Task: estimate the PBEsol result for BN: monolayer hexagonal BN with 2 C and 1 Si added, and 1 B and 1 N removed, structure 4ff41e.
Answer: relative energy (starting structure = 0) -2.00 eV

Task: estimate the DFT (PBE) result for HfTiNb2Ru4 (P4/mmm).
Answer: ρ_calc 10.64 g/cm3, energy relative to competing phases 21 meV per atom, cohesive energy per atom 7.04 eV atom⁻¹ and DOS at EF 0.98 per eV per atom